DFT results

PBEsol+SOC run on Pb2FeO2F2 (space group I4/mmm, no. 139) (remark: another spin order may be lower) finished: total magnetization per formula unit = 3.43 μ_B
AM05 run on Sr2FeTaO6 (space group Fm-3m) (remark: other calculations of this phase find no net moment) finished: total magnetic moment = 4.81 μB per formula unit
r2SCAN+U run on CoBPO4(OH)2 (space group P3121) finished: total spin moment = 3.00 μB/formula unit
r2SCAN run on LiTi2Al (space group Fm-3m, no. 225) finished: total spin moment = 0.00 μB/formula unit
r2SCAN+U run on Hf7Ti2O9 (space group P-62m) (remark: the magnetic order is undecided) finished: net moment per formula unit = 0.00 μB
r2SCAN+rVV10 run on Mg4Si2O7(OH)2·H2O (space group Cm, no. 8) finished: total magnetization per formula unit = 0.00 μ_B
r2SCAN run on barium hexaboride (space group Pm-3m, no. 221) finished: net magnetic moment = 0.00 μB per formula unit
r2SCAN run on V4W3Mo4 (space group C2/m, no. 12) finished: total magnetic moment = 0.00 μB/formula unit